Within MS2, GaAl₃As₃Sb [P3m1] (-1.2% (0001) biaxial strain) is found to have a V/N of 24 Å3/atom.

Within r2SCAN meta-GGA, ZnTi2O4 [R3m] is found to have a theoretical density of 4.93 g cm⁻³, a decomposition energy ΔEd (compound minus competing phases) of 118 meV per atom, an E_coh of 5.91 eV/atom and a Fermi-level density of states of 0.32 per eV per atom.